Computed values

Task: estimate the PET-OMat-S (machine-learned potential) result for Ni6SnAs [P4/mmm] (remark: without LO-TO splitting).
Answer: highest zone-center phonon frequency 268 cm⁻¹

Task: estimate the r2SCAN+U result for MgMn4O8 [Pc] (remark: without LO-TO splitting).
Answer: highest zone-center phonon frequency 672 cm⁻¹